DFT results

Crystal  Space group  System  measured  Theory  Remark  Result
a-HfMgO$_x$N$_y$ (Hf:Mg = 67:33, O:N = 87:13)  -  -  -  r2SCAN+rVV10  a learned potential made the glass  density d 8.11 g/cm³
La$_4$GeSbN  Cmcm, no. 63  -  -  r2SCAN+rVV10  -  magnetic polarization J 0.066 T; spin polarization at E$_F$ 19 %
Li$_2$MgY$_3$S$_6$  C2/m, no. 12  -  -  DFT-r2SCAN  -  Θ$_D$ (elastic) 416.7 K
BN  F-43m  +4.5% shear strain between [110] and [001]  unstrained BN (cubic, F-43m): band gap 6.1 eV (single crystal, indirect, absorption onset, reflectance and transmittance)  DFT-HSE06  -  computed energy band gap 5.77 eV
MgGa2Te4  I-4  -  -  r2SCAN + SOC  -  σ/τ (undoped, 900 K) 0.00061 ×10¹⁸ per Ω m s
Cr$_4$SnSe$_8$  F$\bar{4}$3m, no. 216  at 600 K  -  DFT-r2SCAN  -  wavenumber below which modes carry 50% of the heat in a polycrystal with 100 nm grains 46 1/cm; wavenumber below which modes carry 90% of the heat in a polycrystal with 100 nm grains 94 1/cm
MgTe  R$\bar{3}$m, no. 166  -  -  rev-vdW-DF2  -  min. optical phonon freq. at Γ (imag. as negative) 59.92 1/cm; average κ$_L$ at room temperature 5.502 W/mK; basal-plane (⊥ c) lattice thermal conductivity at room temperature 7.555 W/mK; c-axis lattice thermal conductivity at room temperature 1.395 W/mK; isotopically pure lattice thermal conductivity κ$_{pure}$ at room temperature, averaged over x, y and z 5.641 W/mK
ScCrTaO$_6$  P4$_2$nm, no. 102  -  -  r2SCAN+U  -  Sc 3d orbital occupancy per atom 1.1; band center ε_3d − E$_{VBM}$ of occupied Sc states -3.34 eV; Cr 3d orbital occupancy per atom 3.9; band center ε_3d − E$_{VBM}$ of occupied Cr states -3.08 eV; Ta 5d orbital occupancy per atom 2.3; band center ε_5d − E$_{VBM}$ of occupied Ta states -4.25 eV